{"compound": "YPt3P", "space_group": "P4mm", "method": "rSCAN", "DOS within ~0.2 eV of EF [states/eV per atom]": 0.448}
{"compound": "Y2PdZn3", "space_group": "Pmm2", "method": "DFT (r2SCAN)", "volume per atom [A^3/atom]": 20.0}
{"compound": "Ga2AsSb(001) contacted by ErS", "method": "r²SCAN with HSE06 band edges", "remark": "this method failed its lab check; 4f levels left out", "Schottky barrier to the valence band [eV]": 0.61}
{"compound": "defect chalcopyrite HgAl2S4", "system": "CB electrons", "method": "HSE06 + spin-orbit coupling", "Seebeck coefficient α for a doping density of 1e+18/cm³ at 600 K [μV/K]": -421, "Seebeck coefficient α for a doping density of 1e+19/cm³ at 600 K [μV/K]": -230, "Seebeck coefficient α for a doping density of 1e+20/cm³ at 600 K [μV/K]": -81}